Simulation summary

Calculations on La2CBr2 (R-3m) with r2SCAN meta-GGA yield a cell volume (hexagonal axes) of 439.2 Å³ and a number of formula units Z of 3. With HSE06 hybrid DFT, we obtain for CrGe₂ (I4/mmm) a cell volume of 80.28 Å³, a number of atoms in the cell of 6 and a volume per atom of 13.38 Å³. Calculations on Zn₂SrP₂ (P3̄m1) with LAK yield a cell volume (5 atoms) of 105.9 Å³ and a volume per atom of 21.18 Å³. With DFT (PBE), we obtain for SiSe₂ (P6₃/mmc) a cell volume (Z = 4) of 613.4 Å³. With r2SCAN+rVV10, we obtain for FeS₂O₈ (C2/m) a cell volume (Z = 2) of 256.5 Å³ and a volume per atom of 11.66 Å³. With r2SCAN meta-GGA, we obtain for AgBiSnS4 (Imma) a cell volume of 689.5 Å³ and a number of atoms in the cell of 28. With DFT (PBEsol), we obtain for Al₄Ti₅ (I4/mmm) a cell volume of 287.1 Å³, a number of formula units Z of 2 and a volume per atom of 15.95 Å³. Calculations on Ni₂Lu₂O₇ (C2/m) with r2SCAN+U yield a cell volume of 301.6 Å³ and a number of formula units Z of 2. Calculations on Ba₂H₂Te (I4/mmm) with r2SCAN+rVV10 yield a cell volume (10 atoms) of 264.5 Å³. With HSE06 hybrid DFT, we obtain for LaPtSb (F-43m) a cell volume of 316.2 Å³ and a number of atoms in the cell of 12. With DFT (PBEsol), we obtain for Sc₂AsTe (P6₃/mmc) a cell volume (8 atoms) of 176.0 Å³ and a volume per atom of 22.00 Å³. Calculations on InS (P63/mmc) with r2SCAN+rVV10 yield a cell volume of 211.4 Å³, a number of formula units Z of 4 and a volume per atom of 26.43 Å³. Calculations on Sb2S2Te (R-3m) with PBEsol+D3 (remark: doubtful: it relaxed to a cell whose proportions differ from the given one's by over 8%) yield a cell volume (hexagonal axes) of 382.5 Å³ and a number of formula units Z of 3. Calculations on Al₄InAg₃Ca₂ (P4̄m2) with r2SCAN meta-GGA yield a cell volume of 212.9 Å³ and a number of atoms in the cell of 10. With HSE06 hybrid DFT, we obtain for SnCsI₃ (Pnma) a cell volume (Z = 4) of 927.0 Å³. Calculations on PtTeO₄ (I4̄) with PET-MAD-S 1.6 (machine-learned potential) yield a cell volume (12 atoms) of 181.3 Å³. Calculations on Ta2Rh2GaAl (Amm2) with DFT (PBEsol) (remark: doubtful: it relaxed to a cell whose proportions differ from the given one's by over 8%) yield a cell volume of 178.9 Å³ and a number of formula units Z of 2. With HSE06 hybrid DFT, we obtain for AlCu₂Nb (Fm3̄m) a cell volume (16 atoms) of 224.5 Å³. With r2SCAN meta-GGA, we obtain for Fe₂MnCs₂Se₄ (Ibam) a cell volume of 1015 Å³, a number of formula units Z of 4 and a volume per atom of 28.19 Å³. With HSE06 hybrid DFT, we obtain for CsLaMgTe3 (Cmcm) a cell volume (Z = 4) of 997.0 Å³. With non-SCC DFTB (tight binding), we obtain for SiO₂ (I4₁/amd) a cell volume (Z = 36) of 2053 Å³ and a volume per atom of 19.01 Å³. With MACE-MPA-0 (machine-learned potential), we obtain for LiAgCaPbBr6 (R3) a cell volume (hexagonal axes) of 927.2 Å³ and a number of formula units Z of 3. With r2SCAN meta-GGA, we obtain for Rh₇Nb (Fm3̄m) a cell volume of 451.2 Å³ and a number of formula units Z of 4. With WC, we obtain for GaInO₃ (P6₃/mmc) a cell volume (10 atoms) of 117.4 Å³ and a volume per atom of 11.74 Å³.